In₂GaP₃ [P4̄m2] by PET-OMAD-S+D3(BJ) (machine-learned potential) -> unit cell volume 274.8 Å³, number of atoms in the cell 12
Sr₃Zn₃Ga [C2/m] by DFT (r2SCAN) -> unit cell volume 775.6 Å³, number of formula units Z 4